DFT results

Task: estimate the r2SCAN+U result for AlCrO$_2$(OH)$_2$ [Pm, monoclinic].
Answer: unit-cell volume 59.44 Å³ and number of atoms in the cell 8

Task: estimate the r2SCAN+rVV10 result for SrLaRh$_2$Si$_2$ [P4/nmm, tetragonal].
Answer: volume of the unit cell 274.8 Å³ and number of formula units Z 2

Q: What does r2SCAN give for W2Cu3Ga8 [I-43d]?
A: The unit cell volume (104 atoms) is 1692 Å³.

Q: What does PBEsol give for half-Heusler TaPtGa?
A: The cell volume V is 215.3 Å³, the number of formula units Z is 4 and the volume per atom is 17.94 Å³.

Task: estimate the r2SCAN result for Tl$_2$TeO$_3$ [P$\bar{3}$m1, trigonal].
Answer: unit-cell volume 284.9 Å³ and number of atoms in the cell 12

Task: estimate the r2SCAN result for Th$_4$ZnGa$_3$ [Imm2, orthorhombic].
Answer: cell volume (Z = 2) 409.8 Å³ and volume per atom 25.61 Å³

Task: estimate the PBEsol result for Ni$_4$Te$_3$SO$_4$ [I4mm, tetragonal].
Answer: cell volume V (24 atoms) 390.0 Å³ and volume per atom 16.25 Å³

Task: estimate the GAM result for SrTe$_3$ [P$\bar{4}$2$_1$m, tetragonal].
Answer: volume of the conventional unit cell (Z = 2) 297.4 Å³

Task: estimate the PBE+D3 result for BaSr$_3$Hg$_2$Bi$_4$ [Cm, monoclinic].
Answer: cell volume 747.8 Å³ and number of formula units Z 2

Q: What does HSE06 give for La$_2$OS$_2$ [Ibam, orthorhombic]?
A: The volume of the conventional unit cell (Z = 4) is 448.8 Å³ and the volume per atom is 22.44 Å³.

Task: estimate the r2SCAN result for EuAg$_2$Ga$_2$ [I4/mmm, tetragonal].
Answer: cell volume V 208.6 Å³, number of formula units Z 2 and volume per atom 20.86 Å³

Task: estimate the MACE-MPA-0 (machine-learned potential) result for FeCr$_2$S$_4$ [C2/m, monoclinic].
Answer: cell volume V (14 atoms) 207.0 Å³

Task: estimate the r2SCAN result for CdSe$_2$O$_5$ [C2/c, monoclinic].
Answer: volume of the unit cell 486.1 Å³ and number of formula units Z 4

Q: What does PET-OMAD-S (machine-learned potential) give for TaMo$_7$ [C2/m, monoclinic]?
A: The cell volume V (Z = 2) is 249.3 Å³.

Task: estimate the vdW-DF3-opt2 result for Hg$_3$As$_2$Cl$_2$ [P$\bar{1}$, triclinic].
Answer: volume of the unit cell (Z = 1) 200.8 Å³

Task: estimate the PBE result for Cu4AgAl [Pm].
Answer: cell volume 80.41 Å³ and number of atoms in the cell 6

Q: What does MACE-MPA-0+D3(BJ) (machine-learned potential) give for ScRhTe [F-43m]?
A: The volume of the unit cell (12 atoms) is 241.4 Å³.

Q: What does rVV10 give for C$_4$N$_4$O$_4$Sn [P2$_1$/c, monoclinic]?
A: The conventional cell volume is 758.0 Å³ and the number of atoms in the cell is 52.

Q: What does PET-OMat-S (machine-learned potential) give for Mg$_{12}$Ag$_2$AlGa [Cmmm, orthorhombic]?
A: The conventional cell volume (32 atoms) is 671.3 Å³.

Task: estimate the PBE+U result for ZnCr$_2$Mn$_2$O$_8$ [Cmce, orthorhombic].
Answer: unit cell volume 600.6 Å³ and number of formula units Z 4

Q: What does r2SCAN give for rubidium tetrachloroplatinate (Rb2PtCl4) [P4/mmm, tetragonal]?
A: The volume of the conventional unit cell (7 atoms) is 226.9 Å³.

Task: estimate the SevenNet-0 (machine-learned potential) result for ZnCdSSe [Pm, monoclinic].
Answer: unit cell volume (8 atoms) 198.4 Å³

Task: estimate the PBEsol result for Ru$_2$Ni$_6$GeSi$_3$ [Pm, monoclinic].
Answer: unit cell volume 137.8 Å³ and number of atoms in the cell 12

Task: estimate the PBEsol result for RbCd$_4$P$_3$ [R$\bar{3}$m, rhombohedral].
Answer: unit cell volume (hexagonal axes) 587.6 Å³ and number of formula units Z 3

Q: What does SG4 give for MoPdSe$_4$ [P2$_1$/c, monoclinic]?
A: The unit-cell volume is 225.9 Å³ and the number of atoms in the cell is 12.

Q: What does PBE+D3(BJ) give for AlGaN2 [P-4m2]?
A: The unit cell volume (8 atoms) is 88.24 Å³.

Q: What does r2SCAN+rVV10 give for Sr$_3$ScSb$_3$ [P2$_1$/c, monoclinic]?
A: The unit cell volume is 1005 Å³ and the number of atoms in the cell is 28.

Task: estimate the r2SCAN result for HfNbTa$_2$Ge$_2$ [Cmcm, orthorhombic].
Answer: volume of the unit cell 425.8 Å³, number of atoms in the cell 24 and volume per atom 17.74 Å³

Q: What does MACE-MPA-0 (machine-learned potential) give for BaSrCuO$_2$Br [R3m, rhombohedral]?
A: The cell volume V (hexagonal axes, 18 atoms) is 449.6 Å³.

Q: What does PET-MAD-S 1.6 (machine-learned potential) give for ZrGe$_5$P$_8$ [I$\bar{4}$, tetragonal]?
A: The unit cell volume is 554.6 Å³ and the number of atoms in the cell is 28.

Task: estimate the SCAN+rVV10 result for SrMgPF [P4/nmm, tetragonal].
Answer: cell volume 156.0 Å³ and number of formula units Z 2

Task: estimate the r2SCAN result for cubic Laves phase YNi$_2$.
Answer: cell volume (24 atoms) 361.4 Å³ and volume per atom 15.06 Å³